Computed values

Heusler ScNi$_{2}$In by r2SCAN, with independent particles => 365 nm k value of the film 2.10, n$_{film}$(365 nm) 2.56